DFT results

According to HSE06+D3(BJ), VZrSe4 (P2/m) has a mean density of states in a window of roughly ±0.2 eV centred on E_F of 0.291 states/eV per atom, a spin polarization near the Fermi level of 48.15 % and a maximum local spin moment of 1.741 Bohr magnetons. At the PET-OMat-S (machine-learned potential) level, ordered MgS0.25Se0.5Te0.25 (P-4m2) shows a formation energy per atom of -1.2 eV atom⁻¹.